When gallium telluride (GaTe) (R-3m) is calculated with r2SCAN+SOC (remark: The undoped crystal's own electrons and holes change the coefficient by 10 μV/K or more up to 10¹⁸ per cm³ at 600 K and up to 10¹⁹ at 900 K, and the second set's often at heavier doping and lower temperature too. Those values, of which some even have their sign reversed, hang on the gap, and on giving electrons and holes the same relaxation time. r2SCAN usually makes a gap too narrow. HSE06 gives these bands a gap of 0.69 eV), the intrinsic carrier density at 300 K is 7e+15 cm⁻³, the intrinsic carrier density at 600 K is 6.7e+17 cm⁻³ and the intrinsic carrier density at 900 K is 4.1e+18 cm⁻³.
We ran DFT (PBEsol) on BaSrSnS4 (P21/m) and found that its enthalpy of formation is -1.4 eV atom⁻¹.
We ran r2SCAN+SOC on Ti3Co2Ga (P4/mmm) and found that its orbital contribution to the Co magnetic moment with spins oriented along the c axis is 0.041 Bohr magnetons and its cobalt orbital moment m_orb for S ∥ a is 0.042 Bohr magnetons.
When Ca4AsNSe (I4mm) is calculated with r2SCAN meta-GGA, the highest infrared-active longitudinal optical mode frequency is 507 cm-1.
When a film of Ta3Ca on a-Al2O3 is calculated with r2SCAN meta-GGA (remark: a learned potential made the glass), the work function of the metal surface exposed by separating the interface is 2.70 eV and the W_sep (unrelaxed) is 2.22 J/m2.
When a Ta_{Bi} center in BiSbTe3 (P2/m) (Δμ at the growth limit of lowest defect ΔHf) is calculated with r2SCAN+rVV10 with HSE06 band edges (remark: further charges may be stable), the E_form (EF at midgap) is 1.12 eV.
We ran r2SCAN meta-GGA on Bi2OSe2 (P4/nmm) (temperature: 600, carriers: holes, doping: 19) and found that its hole drift mobility along the second-best axis at T = 600 K from AMSET is 69 cm2/V·s, its POP share of the total hole scattering rate at 600 K (pure crystal) is 96 %, its hole POP scattering rate at 600 K (undoped crystal) is 156.9 per ps, its AMSET-calculated mobility at 600 K for a hole concentration of 10¹⁹ cm⁻³ is 45 cm2/V·s, its σ (p = 10¹⁹ cm⁻³, 600 K, AMSET) is 83 S/cm and its maximum p-type power factor along the best axis at 600 K from AMSET is 21.2 μW/(cm K²).
When NaCaCrCl6 (P-31c) is calculated with r2SCAN+U+rVV10, the CBM effective mass is 15.00 m₀.